First-principles data

CsEuPSe4 (P21/m)
functional: r2SCAN+rVV10
heat of formation: -1.20 eV atom⁻¹

ordered FeGe0.5Si0.5 (P4/mmm, No. 123)
functional: r²SCAN
heat of formation: 0.05 eV atom⁻¹

InVNbC (P-3m1, No. 164)
functional: r²SCAN
heat of formation: -0.46 eV atom⁻¹

CaMg3Cu2 (P6/mmm)
functional: r²SCAN
heat of formation: -0.04 eV atom⁻¹

Ca3Al4Si2 (C2/m)
functional: r²SCAN
heat of formation: -0.38 eV atom⁻¹

Y3CeK3Se8 (R-3m, No. 166)
functional: r2SCAN+rVV10
heat of formation: -2.00 eV atom⁻¹

Hf2In2Sc2N3 (P-3m1, No. 164)
functional: r²SCAN
heat of formation: -1.42 eV atom⁻¹

Sn3SrS4 (Pm, No. 6)
functional: HSE
heat of formation: -0.88 eV atom⁻¹

ordered CsK0.5Rb0.5Se0.75S0.25 (Fmm2, No. 42)
functional: r2SCAN+rVV10+SOC
remark: doubtful: it includes the strain energy of another functional's geometry
heat of formation: -1.26 eV atom⁻¹

Fe2O3 (C2/m)
functional: r2SCAN+U+rVV10
heat of formation: -1.61 eV atom⁻¹
experiment: Fe2O3 (R-3c): formation enthalpy = -1.708 eV/atom

Ga2InAg3Te6 (C2, No. 5)
functional: AM05
remark: doubtful: it includes the strain energy of another functional's geometry
heat of formation: -0.23 eV atom⁻¹

Zn2Co3Si (P-3m1, No. 164)
functional: optPBE-vdW
heat of formation: -0.20 eV atom⁻¹

CsRb5Au2C8N8 (P1)
functional: GGA-PBEsol
remark: doubtful: the cell isn't fully relaxed
heat of formation: -0.13 eV atom⁻¹

AgDySb2 (P4/nmm, No. 129)
functional: r²SCAN
heat of formation: -0.70 eV atom⁻¹

hambergite (Be2BO4H)
functional: GGA-PBE
heat of formation: -2.36 eV atom⁻¹

MgPb3Se2S2 (I4/mmm, No. 139)
functional: r2SCAN+rVV10
heat of formation: -0.82 eV atom⁻¹

Be7Sn9As16 (I-4)
functional: r2SCANh
heat of formation: -0.18 eV atom⁻¹

SnGaPdIrSr (P4/nmm, No. 129)
functional: r²SCAN
heat of formation: -0.66 eV atom⁻¹

CmTi2O6 (C2/m, No. 12)
functional: r2SCAN+U
heat of formation: -3.23 eV atom⁻¹

Cd2Sb4SiBr8 (P3m1, No. 156)
functional: r2SCAN+rVV10
heat of formation: -0.68 eV atom⁻¹

RuRbKO2Cl4 (I-4m2, No. 119)
functional: r2SCAN+D3(BJ)
heat of formation: -1.46 eV atom⁻¹

Pb4GeTe5 (I4/mmm, No. 139)
functional: MACE-MPA-0 (machine-learned potential)
heat of formation: -0.34 eV atom⁻¹

BaZnSi (P-6m2)
functional: optB88-vdW
heat of formation: -0.45 eV atom⁻¹

Bi2In3O8 (C2/m)
functional: r²SCAN
heat of formation: -1.47 eV atom⁻¹